Crystal; Space group; System; Theory; Remark; Result; experimental value
CoSn2V3(PO4)6; P1; -; r²SCAN+U shifted to the HSE06 gap; -; "long-wavelength refractive index 1.94; ion-clamped dielectric constant 3.75; refractive index n (λ = 589 nm) 2.05; long-wavelength birefringence 0.085; birefringence (λ = 589 nm) 0.138; optical absorption edge at 1 μm⁻¹ (direct transitions only) 2.38 eV"; -
Mg-Pb-Cu-In compound Mg2PbCu2In2; #12; -; r2SCAN; doubtful: it includes the strain energy of another functional's geometry; mixing energy relative to Mg3Cu2In2 and Pb3Cu2In2 in the Cmmm structure -17.19 meV per atom; -
GaTe; I4/mcm; -; r²SCAN+rVV10; -; "crystal density 5.92 g/cc; decomposition energy ΔEd (compound minus competing phases) 185 meV per atom; energy of cohesion 3.00 eV/atom"; GaTe (monoclinic, C2/m): density = 5.44 g/cm³
Ga2N5Na; #36; -; r²SCAN, on the structure from r²SCAN, of the electrons alone, at long wavelengths; -; "n_r2SCAN 1.946; birefringence Δn (r2SCAN) 0.160"; -
YSn2; Cmcm; -; PBEsol + SOC; -; "total e–ph coupling constant 0.41; partial λ of the lowest three phonon branches relative to λ_tot 23 %; superconducting Tc 0.28 K; superconducting Tc from anisotropic theory 0.31 K; critical temperature Tc estimated with McMillan's equation 0.32 K; superconducting transition temperature from the Allen–Dynes formula 0.33 K"; -
mixed-valence perovskite AuCsI3; -; p-type conduction; r²SCAN + SOC; The undoped crystal's own electrons and holes change the coefficient by 10 μV/K or more up to 10¹⁹ per cm³ at 600 K and up to 10¹⁹ at 900 K, and the second set's often at heavier doping and lower temperature too. Those values, of which some even have their sign reversed, hang on the gap, and on giving electrons and holes the same relaxation time. r2SCAN usually makes a gap too narrow. HSE06 gives these bands a gap of 0.73 eV; "S (600 K, doping 1e+18 cm⁻³) 218 μV K⁻¹; S (600 K, doping 1e+19 cm⁻³) 380 μV K⁻¹; S (600 K, doping 1e+20 cm⁻³) 199 μV K⁻¹; S (600 K, doping 1e+21 cm⁻³) 55 μV K⁻¹"; -
Zr6CrAl2; P-62m; -; r2SCAN; -; "Cr-site Vzz 4.57 ×10²¹ V/m²; ηQ(Cr) 0.11; unsigned quadrupole coupling constant (QCC) of Cr 16.6 MHz; highest-frequency Cr NQR line 8.30 MHz; Al-site Vzz 3.20 ×10²¹ V/m²; ηQ(Al) 0.02"; -
Y2SnN; P63/mmc; -; PET-MAD-S 1.6 (machine-learned potential); without LO-TO splitting; highest phonon wavenumber at q = 0 (without LO–TO splitting) 360 cm^-1; -